r²SCAN run on CaPtH4 (I4/mcm, #140) finished: unit cell volume (Z = 4) = 257.8 Å³
vdW-DF2 run on La3HF2Cl6 (Cm, #8) finished: cell volume = 599.6 Å³, number of formula units Z = 2
r2SCAN+D4 run on Al3S4 (P-43m, #215) finished: unit cell volume (7 atoms) = 138.0 Å³
MACE-MPA-0 (machine-learned potential) run on SrCdAlSi2 (P3m1) finished: unit cell volume (Z = 1) = 122.2 Å³